DFT results

When GaZrTe (space group P4/nmm) is calculated with r²SCAN, the density ρ is 7.26 g/cc, the cohesive energy Ec is 4.37 eV atom⁻¹ and the DOS at the Fermi level is 0.42 per eV per atom. When TiCoH3 (space group Cmcm) is calculated with GGA-PBEsol, the density ρ is 5.55 g/cc and the DOS at the Fermi level is 0.54 per eV per atom. When Rb2Pt6Hg (space group P-3m1) is calculated with r²SCAN, the density ρ is 13.72 g/cc, the cohesive energy Ec is 3.85 eV atom⁻¹ and the DOS at the Fermi level is 0.87 per eV per atom. We ran r²SCAN on BaB2S4 (space group P4/nbm) and found that its density ρ is 3.16 g/cc, its energy above the lowest-energy combination of other phases is 30 meV atom⁻¹ and its cohesive energy Ec is 4.87 eV atom⁻¹. We ran r²SCAN on V2NiSb6 (space group I4/m) and found that its density ρ is 8.03 g/cc, its energy above the lowest-energy combination of other phases is 180 meV atom⁻¹, its cohesive energy Ec is 3.24 eV atom⁻¹ and its DOS at the Fermi level is 0.68 per eV per atom. When Ca2MnGeO6 (space group P21/c) is calculated with r²SCAN+U, the density ρ is 4.87 g/cc and the energy above the lowest-energy combination of other phases is 50 meV atom⁻¹. When TlCl (space group Cmcm) is calculated with r²SCAN+rVV10, the density ρ is 6.78 g/cc, the energy above the lowest-energy combination of other phases is 14 meV atom⁻¹ and the cohesive energy Ec is 3.03 eV atom⁻¹. As measured, TlCl (Pm-3m) has a density of 7 g/cm³ (288 to 298 K) and a cohesive energy of 508 kJ/mol (heats of formation). We ran r²SCAN on Sr2Zn2ZrN4 (space group R-3m) and found that its density ρ is 6.05 g/cc, its energy above the lowest-energy combination of other phases is 21 meV atom⁻¹ and its cohesive energy Ec is 4.40 eV atom⁻¹. When PrYCl6 (space group P-6) is calculated with r²SCAN+rVV10, the density ρ is 3.74 g/cc and the energy above the lowest-energy combination of other phases is 7 meV atom⁻¹. We ran r²SCAN on VReO6 (space group P1) and found that its density ρ is 5.59 g/cc, its energy above the lowest-energy combination of other phases is 21 meV atom⁻¹ and its cohesive energy Ec is 5.64 eV atom⁻¹. We ran r²SCAN on Mo2BP (space group Amm2) and found that its density ρ is 7.86 g/cc, its energy above the lowest-energy combination of other phases is 85 meV atom⁻¹, its cohesive energy Ec is 5.74 eV atom⁻¹ and its DOS at the Fermi level is 0.43 per eV per atom. When RhSn (space group P2_13) is calculated with r²SCAN, the density ρ is 10.75 g/cc, the energy above the lowest-energy combination of other phases is 27 meV atom⁻¹, the cohesive energy Ec is 4.81 eV atom⁻¹ and the DOS at the Fermi level is 0.22 per eV per atom. When NaLu3Ni2Ge6 (space group P6/mmm) is calculated with r²SCAN, the density ρ is 7.99 g/cc, the energy above the lowest-energy combination of other phases is 61 meV atom⁻¹, the cohesive energy Ec is 4.45 eV atom⁻¹ and the DOS at the Fermi level is 0.33 per eV per atom. When KBiP2S6 (space group Pc) is calculated with r²SCAN+rVV10, the density ρ is 3.49 g/cc, the energy above the lowest-energy combination of other phases is 16 meV atom⁻¹ and the cohesive energy Ec is 3.52 eV atom⁻¹. When CsAgF3 perovskite is calculated with GGA-PBE, the density ρ is 5.21 g/cc, the energy above the lowest-energy combination of other phases is -36 meV atom⁻¹, the cohesive energy Ec is 3.21 eV atom⁻¹ and the DOS at the Fermi level is 0.22 per eV per atom. We ran r²SCAN on MgCu2-type BaPd2 and found that its density ρ is 9.04 g/cc, its energy above the lowest-energy combination of other phases is -73 meV atom⁻¹, its cohesive energy Ec is 4.06 eV atom⁻¹ and its DOS at the Fermi level is 0.19 per eV per atom. We ran r²SCAN on cubic spinel Zn2GeO4 (space group Fd-3m) and found that its density ρ is 6.15 g/cc, its energy above the lowest-energy combination of other phases is 44 meV atom⁻¹ and its cohesive energy Ec is 4.31 eV atom⁻¹. Measurements on Zn2GeO4 (R-3) find a density of 4.823 g/cm³. We ran r²SCAN+rVV10 on CrOF (space group P3m1) and found that its density ρ is 4.31 g/cc, its energy above the lowest-energy combination of other phases is 197 meV atom⁻¹ and its cohesive energy Ec is 5.07 eV atom⁻¹. We ran r²SCAN+U+rVV10 on GaMoO3 (space group R32) and found that its density ρ is 6.62 g/cc and its energy above the lowest-energy combination of other phases is 14 meV atom⁻¹. When CsSb2O3Br (space group R3m) is calculated with r²SCAN+rVV10, the density ρ is 4.61 g/cc, the energy above the lowest-energy combination of other phases is 29 meV atom⁻¹ and the cohesive energy Ec is 3.94 eV atom⁻¹. We ran r²SCAN+rVV10 on K3HS (space group P21/m) and found that its density ρ is 1.72 g/cc, its energy above the lowest-energy combination of other phases is 53 meV atom⁻¹ and its cohesive energy Ec is 2.47 eV atom⁻¹. We ran r²SCAN+rVV10 on KIBr2 (space group Pnma) and found that its density ρ is 3.98 g/cc, its energy above the lowest-energy combination of other phases is -28 meV atom⁻¹ and its cohesive energy Ec is 2.39 eV atom⁻¹. When CrHSeS (space group I4_1md) is calculated with GGA-PBE, the density ρ is 3.82 g/cc, the energy above the lowest-energy combination of other phases is 32 meV atom⁻¹ and the cohesive energy Ec is 3.42 eV atom⁻¹. We ran r²SCAN on La3Pb (space group Pm-3m) and found that its density ρ is 7.88 g/cc, its energy above the lowest-energy combination of other phases is 9 meV atom⁻¹, its cohesive energy Ec is 4.14 eV atom⁻¹ and its DOS at the Fermi level is 1.10 per eV per atom. We ran r²SCAN+rVV10 on tulameenite (FePt2Cu) and found that its density ρ is 15.64 g/cc, its energy above the lowest-energy combination of other phases is 21 meV atom⁻¹, its cohesive energy Ec is 5.62 eV atom⁻¹ and its DOS at the Fermi level is 0.28 per eV per atom. Experimentally, it has a density of 15.6 g/cm³ (tulameenite, calculated from lattice constants, X-ray cell). We ran r²SCAN on ZrBeSi (space group P-6m2) and found that its density ρ is 4.88 g/cc, its energy above the lowest-energy combination of other phases is -104 meV atom⁻¹, its cohesive energy Ec is 5.50 eV atom⁻¹ and its DOS at the Fermi level is 0.10 per eV per atom. Measurements on ZrBeSi (filled NiAs type, P63/mmc) find a density of 4.95 g/cm³ (X-ray diffraction). When NaAgAl2S4 (space group I-4) is calculated with r²SCAN, the density ρ is 2.96 g/cc and the cohesive energy Ec is 4.03 eV atom⁻¹. We ran r²SCAN+U+rVV10 on CrSbO4 (space group Cmmm) and found that its density ρ is 6.14 g/cc and its energy above the lowest-energy combination of other phases is 9 meV atom⁻¹. When Ba2BeAs2 (space group Ibam) is calculated with r²SCAN, the density ρ is 4.99 g/cc and the cohesive energy Ec is 3.82 eV atom⁻¹. When YHfSe2F3 (space group Imm2) is calculated with r²SCAN, the density ρ is 4.23 g/cc, the energy above the lowest-energy combination of other phases is 207 meV atom⁻¹ and the cohesive energy Ec is 5.62 eV atom⁻¹. When BiCl (space group C2/m) is calculated with r²SCAN+D4, the density ρ is 6.38 g/cc. We ran r²SCAN on ReBe4Si (space group F-43m) and found that its density ρ is 7.47 g/cc, its cohesive energy Ec is 4.75 eV atom⁻¹ and its DOS at the Fermi level is 0.36 per eV per atom.